Calculated properties

compound & symmetry & system & functional & remark & result \\
\hline
hexagonal BaZn(CO$_{3}$)F$_{2}$ & P6$_{3}$/m, #176 & Cl on the O site (Cl$_\text{O}$), optimal growth conditions for forming the defect & r2SCAN with HSE06 band edges & further charges may be stable & formation energy with Fermi level at valence band top (charge 0) 4.59 eV; formation energy with Fermi level at valence band top (charge -1) 9.11 eV \\
triclinic Na$_{2}$HfSi$_{2}$O$_{7}$ & P-1, #2 & N on the O site (N$_\text{O}$), 2i site, fractional coordinates 0.22, 0.61, 0.83, growth regime where this defect forms most readily & r2SCAN with HSE06 band edges & further charges may be stable & formation energy with Fermi level at valence band top (charge 0) 2.19 eV; formation energy with Fermi level at valence band top (charge -1) 4.56 eV \\
orthorhombic LaAlO$_{3}$ & Cmcm, #63 & Mg on the La site (Mg$_\text{La}$), 8e (0.33, 0, 0), under optimal growth conditions for forming this defect & r2SCAN with HSE06 band edges & - & formation energy with Fermi level at valence band top (charge +2) 2.85 eV; formation energy with Fermi level at valence band top (charge 0) 3.29 eV; formation energy with Fermi level at valence band top (charge -1) 4.82 eV \\
orthorhombic RbNa$_{2}$BO$_{3}$ & Pmmn, #59 & F on the O site (F$_\text{O}$), 2b lattice site, (x, y, z) = (0.25, 0.75, 0.96), growth limit where this defect forms most easily & r2SCAN with HSE06 band edges & - & formation energy with Fermi level at valence band top (charge +1) -1.59 eV; formation energy with Fermi level at valence band top (charge 0) 2.40 eV; formation energy with Fermi level at valence band top (charge -1) 6.96 eV \\
cubic CaSc$_{2}$O$_{4}$ & Fd-3m, #227 & Ca vacancy (V$_\text{Ca}$), optimal growth conditions for forming the defect & r2SCAN with HSE06 band edges & - & formation energy with Fermi level at valence band top (charge +4) 0.27 eV; formation energy with Fermi level at valence band top (charge +3) 1.13 eV; formation energy with Fermi level at valence band top (charge +1) 3.53 eV; formation energy with Fermi level at valence band top (charge 0) 5.21 eV; formation energy with Fermi level at valence band top (charge -1) 5.51 eV; formation energy with Fermi level at valence band top (charge -2) 7.15 eV \\
trigonal SrZn$_{2}$As$_{2}$ & P-3m1, #164 & C on the As site (C$_\text{As}$), optimal growth conditions for forming the defect & r2SCAN with HSE06 band edges & - & formation energy with Fermi level at valence band top (charge 0) 2.97 eV; formation energy with Fermi level at valence band top (charge -1) 2.98 eV \\
α-Mg$_{3}$As$_{2}$ & - & Sc on the Mg site (Sc$_\text{Mg}$), optimal growth conditions for forming the defect & r2SCAN with HSE06 band edges & further charges may be stable & formation energy with Fermi level at valence band top (charge +1) -0.75 eV; formation energy with Fermi level at valence band top (charge 0) 1.11 eV; formation energy with Fermi level at valence band top (charge -1) 3.73 eV \\
monoclinic C$_{10}$H$_{8}$Dy$_{2}$N$_{4}$O$_{14}$S & C2/c, #15 & F on the O site (F$_\text{O}$), 8f site at (0.24, 0.4, 0.68), in equilibrium with the host's decomposition products & r2SCAN+rVV10 with HSE06 band edges & further charges may be stable & formation energy with Fermi level at valence band top (charge +1) -1.25 eV \\
orthorhombic CsAgCl$_{2}$ & - & Cl interstitial (Cl$_\text{i}$), optimal growth conditions for forming the defect & r2SCAN+rVV10 with HSE06 band edges & further charges may be stable & formation energy with Fermi level at valence band top (charge 0) 1.04 eV; formation energy with Fermi level at valence band top (charge -1) 2.77 eV \\
stibnite-type BiSbSe$_{3}$ & - & Se-on-Sb antisite defect (Se$_\text{Sb}$), optimal growth conditions for forming the defect & r2SCAN+rVV10 with HSE06 band edges & - & formation energy with Fermi level at valence band top (charge +1) 0.24 eV; formation energy with Fermi level at valence band top (charge 0) 0.97 eV; formation energy with Fermi level at valence band top (charge -1) 1.78 eV \\
monoclinic SrSiN$_{2}$ & P2$_{1}$/c, #14 & Fe on the Sr site (Fe$_\text{Sr}$), optimal growth conditions for forming the defect & r2SCAN with HSE06 band edges & - & formation energy with Fermi level at valence band top (charge -4) 17.03 eV \\
monoclinic ZnInGeAs$_{3}$ & Cm, #8 & Sn on the In site (Sn$_\text{In}$), optimal growth conditions for forming the defect & r2SCAN+rVV10 with HSE06 band edges & - & formation energy with Fermi level at valence band top (charge +1) -0.18 eV; formation energy with Fermi level at valence band top (charge 0) 0.12 eV \\
monoclinic PrHo$_{3}$S$_{6}$ & P2$_{1}$/m, #11 & Ho interstitial (Ho$_\text{i}$), optimal growth conditions for forming the defect & r2SCAN with HSE06 band edges & further charges may be stable & formation energy with Fermi level at valence band top (charge +3) -2.78 eV \\
tetragonal Na$_{5}$Pr$_{4}$Si$_{4}$O$_{16}$F & I-4, #82 & S on the F site (S$_\text{F}$), optimal growth conditions for forming the defect & r2SCAN with HSE06 band edges & further charges may be stable & formation energy with Fermi level at valence band top (charge +3) -2.86 eV; formation energy with Fermi level at valence band top (charge +2) -1.09 eV; formation energy with Fermi level at valence band top (charge 0) 2.52 eV; formation energy with Fermi level at valence band top (charge -1) 4.72 eV \\
orthorhombic Y$_{2}$TeSe$_{2}$ & Immm, #71 & Dy on the Y site (Dy$_\text{Y}$), optimal growth conditions for forming the defect & r2SCAN+rVV10 with HSE06 band edges & - & formation energy with Fermi level at valence band top (charge +1) 0.04 eV; formation energy with Fermi level at valence band top (charge 0) 0.07 eV \\
monazite-type SrSeO$_{4}$ & - & Na on the Sr site (Na$_\text{Sr}$), at the chemical potentials of the host's decomposition phases & r2SCAN with HSE06 band edges & - & formation energy with Fermi level at valence band top (charge +1) 1.51 eV; formation energy with Fermi level at valence band top (charge 0) 2.06 eV; formation energy with Fermi level at valence band top (charge -1) 3.65 eV \\